First-principles data

Q: What does HSE06 hybrid DFT give for SnPbGe4 (Cm)?
A: The unit cell volume is 330.3 Å³, the number of formula units Z is 2 and the volume per atom is 27.52 Å³.

Task: estimate the HSE06 hybrid DFT result for BeZnGeSiAs4 (I-4).
Answer: volume of the unit cell (Z = 2) 331.0 Å³

Q: What does r2SCAN+SOC give for LaPdGeN (P4/nmm)?
A: The cell volume (8 atoms) is 140.5 Å³ and the volume per atom is 17.57 Å³.

Task: estimate the DFT (PBEsol) result for tetragonal AuSn₅Sb₄ (I4/mmm).
Answer: unit cell volume 540.3 Å³ and number of formula units Z 2

Q: What does DFT (PBE) give for AlAs?
A: The unit cell volume is 191.3 Å³ and the number of atoms in the cell is 8.

Q: What does Tersoff (force field) give for 2H-SiC (P6₃mc)?
A: The unit cell volume is 41.42 Å³ and the number of atoms in the cell is 4.

Task: estimate the optB86b-vdW result for PbCl2-type ThS₂.
Answer: unit cell volume 266.4 Å³ and number of atoms in the cell 12

Q: What does r2SCAN+rVV10 give for cubic CaTiS₃ (Pm-3m)?
A: The conventional cell volume is 104.7 Å³ and the number of formula units Z is 1.

Q: What does r2SCAN+rVV10 give for rhombohedral PdSnI₆ (R3)?
A: The cell volume (hexagonal axes) is 878.6 Å³ and the number of formula units Z is 3.

Q: What does PBE0 give for monoclinic BaCuB₂O₅ (C2)?
A: The volume of the unit cell (18 atoms) is 239.4 Å³.

Q: What does r2SCAN+rVV10 give for cubic Ca₆ZrSe₈ (Fm-3m)?
A: The volume of the unit cell (Z = 4) is 1610 Å³ and the volume per atom is 26.83 Å³.

Task: estimate the r2SCAN meta-GGA result for orthorhombic ZnMg₃SeTeS₂ (Pmm2).
Answer: conventional cell volume 200.6 Å³ and number of formula units Z 1

Q: What does r2SCAN+U give for Rb2MnV2O7 (P42/mnm)?
A: The conventional cell volume (Z = 4) is 874.1 Å³.

Task: estimate the DFT (PBEsol) result for tetragonal ordered Sn₀.₅Si₀.₅O₂ (I4₁md).
Answer: cell volume 240.9 Å³ and number of atoms in the cell 24

Q: What does HSE06 hybrid DFT give for tetragonal Sc₃PTe₂ (I4/mmm)?
A: The unit cell volume is 277.8 Å³ and the number of formula units Z is 2.

Q: What does DFT (PBEsol) give for rhombohedral BaTiS₃ (R3m)?
A: The unit-cell volume (hexagonal axes, Z = 3) is 327.6 Å³ and the volume per atom is 21.84 Å³.

Task: estimate the r2SCAN+U result for CsCrO2 (I-42d).
Answer: cell volume (Z = 4) 290.6 Å³

Q: What does EAM (force field) give for orthorhombic TiW (Cmmm)?
A: The cell volume is 67.17 Å³, the number of formula units Z is 2 and the volume per atom is 16.79 Å³.

Q: What does MEAM (force field) give for FeCoNi6 (Cmcm)?
A: The volume of the conventional unit cell is 355.9 Å³, the number of atoms in the cell is 32 and the volume per atom is 11.12 Å³.

Task: estimate the r2SCAN meta-GGA result for tetragonal Y₂Ti₂O₅S₂ (I4/mmm).
Answer: unit cell volume 326.3 Å³ and number of formula units Z 2

Q: What does r2SCAN meta-GGA give for orthorhombic HfTiZnN (Cmcm)?
A: The cell volume V is 218.4 Å³, the number of atoms in the cell is 16 and the volume per atom is 13.65 Å³.

Q: What does PET-OMAD-S (machine-learned potential) give for monoclinic Mg₄Pt₃AuGa₂ (C2)?
A: The volume of the conventional unit cell is 351.1 Å³, the number of atoms in the cell is 20 and the volume per atom is 17.56 Å³.

Q: What does DFT (PBEsol) give for monoclinic AuGaSe₂O₈ (C2/m)?
A: The unit cell volume (Z = 2) is 366.7 Å³.

Task: estimate the vdW-DF2 result for monoclinic GeIBr (C2/m).
Answer: unit cell volume (12 atoms) 449.7 Å³